La4Ni2Hg3 in P2/m, #10; r²SCAN; field gradient Vzz (Ni): 6.06 ×10²¹ V/m²; field gradient's asymmetry (Ni): 0.21; quadrupole coupling size (Ni): 23.7 MHz; highest NQR line (Ni): 12.0 MHz
Ba3La2UAs6 in C2/m, #12; r2SCAN+rVV10; field gradient Vzz (La): 3.84 ×10²¹ V/m²; field gradient's asymmetry (La): 0.06; quadrupole coupling size (La): 19.2 MHz; highest NQR line (La): 4.10 MHz